First-principles data

Co2Pt3 [I4/mmm, no. 139] by r²SCAN → total spin moment 5.28 μB per formula unit
YZn6Ga2 [P4/mmm, no. 123] by r2SCAN+rVV10 → total spin moment 0.00 μB per formula unit
LiPd2Be13B2 [P-6m2] by r²SCAN → total spin moment 0.00 μB per formula unit
Zr5Pb2B8 [R-3m, no. 166] by r²SCAN → total spin moment 0.00 μB per formula unit